DFT results

Crystal; Symmetry; Functional; Theoretical fundamental gap including spin–orbit effects [eV]
PtAuZn6; R-3m, no. 166; r2SCAN; 0.00